First-principles data

Crystal & Symmetry & Case & Method & Remark & Result \\
\hline
Mg2TiO4 & Imma & -1.6% biaxial strain in the (010) plane & PBEsol & - & average electron effective mass 1.65 m₀ \\
Os2Si3 & Pbcn & N on Si's site, site 8d at 0.13 0.4 0.4, in the growth that favours it most & r2SCAN with HSE06 band edges & further charges may be stable & defect formation energy at the valence band maximum (q = +1) 4.03 eV; defect formation energy at the valence band maximum (q = 0) 4.86 eV; defect formation energy at the valence band maximum (q = -1) 5.80 eV; defect formation energy at the valence band maximum (q = -2) 6.86 eV; defect formation energy at the valence band maximum (q = -3) 7.78 eV \\
P-62m Pt2Ge(10-10) on P6/mmm YB2(10-11) & - & - & r2SCAN+rVV10 & - & ideal work of separation (W_sep) 3.63 J m-2; smallest cross-interface atomic separation 2.21 Å; ΔΦ (Pt₂Ge relative to YB₂) 1.73 eV \\
InGaSnO₅ & P2/m & electron transport & HSE06 + SOC & - & peak τ-scaled power factor σS²/τ at room temperature 2.1 ×10¹⁰ W/(m K² s); peak τ-scaled power factor σS²/τ at 600 K 5.9 ×10¹⁰ W/(m K² s); peak τ-scaled power factor σS²/τ at 900 K 11 ×10¹⁰ W/(m K² s) \\
Pd₈In₂P & Immm & - & r2SCAN & - & bare plasma frequency ω_pl 4.37 eV; v_F,rms 5.62 ×10⁵ m/s; electrical resistivity times electron MFP 15.2 ×10⁻¹⁶ Ω m²; lowest plasma frequency ω_p 3.90 eV; highest plasma frequency ω_p in any direction 5.02 eV; ρλ product along the best axis 11.2 ×10⁻¹⁶ Ω m² \\
TlSrYCl₆ & P-31c & - & r2SCAN+rVV10 & - & Y-site V_zz 0.57 ×10²¹ V/m²; η of the EFG at Y 0.00; Cl-site V_zz -3.41 ×10²¹ V/m²; η of the EFG at Cl 0.89; Cl quadrupolar coupling constant C_Q (absolute value) 6.74 MHz; highest Cl NQR frequency 3.79 MHz \\
TmNiP & P6₃/mmc & - & r2SCAN & - & reflection dip wavelength λ_dip 390 nm; dip reflectance 27 % \\
CsNa₂P & Pmmn & - & r2SCAN+rVV10 & - & electron mass parallel to the c-axis 0.16 m₀; conduction-band effective mass along a 0.19 m₀; electron effective mass m_e* along the b direction 0.22 m₀ \\
CaLaInSn & Pmmm & - & r2SCAN & - & Sn 5p partial density of states at the Fermi level per eV per Sn atom 0.27 \\
TiCuGa₂ & Cmcm & - & PET-MAD-S 1.6 (machine-learned potential) & - & average volume per atom 14.7 Å^3/atom \\
Na₂SnIr₂S₆ & C2/m & - & r2SCAN & - & VB1–VB2 splitting 0.15 eV \\
Ra(BF₄)₂ & C2/m & - & r2SCAN + SOC & - & r2SCAN gap with SOC 9.04 eV \\
Zn₃BeTe₄ & I-42m & calculated at 600 K & r2SCAN+rVV10 & - & cubic anharmonic force as a percentage of the harmonic force at classical thermal displacements 29; 4ph percentage of the scattering rate of heat-carrying modes 24; percentage of lattice thermal conductivity from wave-like tunnelling 2 \\
huntite-type yttrium gallium borate & - & - & r2SCAN + SOC & - & r2SCAN gap with SOC 5.55 eV \\
MgTiN₂ & R-3m & electron transport & HSE06 + SOC & - & Seebeck coefficient at 900 K and a carrier concentration of 1e+18 cm⁻³ -660 uV/K; Seebeck coefficient at 900 K and a carrier concentration of 1e+19 cm⁻³ -466 uV/K; Seebeck coefficient at 900 K and a carrier concentration of 1e+20 cm⁻³ -272 uV/K; Seebeck coefficient at 900 K and a carrier concentration of 1e+21 cm⁻³ -108 uV/K \\
Ca2Ag2IrO6 & C2/m & - & r2SCAN & - & Ag-site V_zz -21.4 ×10²¹ V/m²; Ca-site V_zz 2.79 ×10²¹ V/m²; η of the EFG at Ca 0.06; Ca quadrupolar coupling constant C_Q (absolute value) 2.75 MHz; highest Ca NQR frequency 0.590 MHz \\